DFT results

A (10-10)-oriented surface of Pb2Sn2S3Se in R-3m, No. 166 (3.6 Å film) was studied in r2SCAN meta-GGA, where its surface IP equals 4.55 eV.